Calculated properties

[DFT (LDA)] CGe2Si4Sn in Cm, No. 8: conventional cell volume = 299.5 Å³, number of formula units Z = 2
[DFT-HSE06] Ag8AsNb4O24Ta3 in I4/mmm, No. 139: conventional cell volume (Z = 2) = 964.0 Å³
[BEEF-vdW] sulvanite (Cu3S4V): conventional cell volume (8 atoms) = 163.7 Å³
[DFT-r2SCAN] O8P3Rb in P1, No. 1: conventional cell volume (12 atoms) = 229.2 Å³
[DFT-r2SCAN] K2F13 in P-1: conventional cell volume = 240.0 Å³, number of formula units Z = 1
[DFT-PBEsol] LiIr2AuO6 (lithium iridium gold oxide) in R3, No. 146: conventional cell volume (hexagonal axes) = 321.5 Å³, number of atoms in the cell = 30
[r²SCAN+U] ordered Ba1.75Sr0.25MnO3 in Pm, No. 6: conventional cell volume = 418.1 Å³, number of atoms in the cell = 24
[DFT-PBEsol] BiSi3 (bismuth silicide) in Im-3m, No. 229: conventional cell volume = 163.4 Å³, number of formula units Z = 2, volume per atom = 20.43 Å³